We ran r²SCAN on ZrRhGe (zirconium rhodium germanide) (#62) and found that its cell volume (Z = 4) is 200.5 Å³ and its volume per atom is 16.71 Å³. When Rh3In2S2 (R-3m) is calculated with AM05, the unit cell volume (hexagonal axes, Z = 3) is 364.7 Å³. When HfZr₂O₆ (hafnium zirconium oxide) (#15) is calculated with r²SCAN, the unit cell volume is 404.3 Å³ and the number of formula units Z is 4. We ran r2SCAN-L on intermetallic HfCrPd₆ (#123) and found that its unit cell volume is 124.6 Å³ and its number of atoms in the cell is 8. We ran PET-OMat-S (machine-learned potential) on Mg3CoO6 (R-3) and found that its unit cell volume (hexagonal axes) is 629.9 Å³ and its number of atoms in the cell is 60. We ran r2SCAN+rVV10 on Ba₂AuSnSe₅ (barium gold tin selenide) (#36) and found that its cell volume V is 1023 Å³, its number of atoms in the cell is 36 and its volume per atom is 28.43 Å³. When W₂P₃ (tungsten phosphide) (#194) is calculated with vdW-DF-cx, the unit cell volume (Z = 2) is 156.4 Å³. We ran r²SCAN on cubic ThTaN₃ and found that its unit cell volume is 66.15 Å³, its number of formula units Z is 1 and its volume per atom is 13.23 Å³.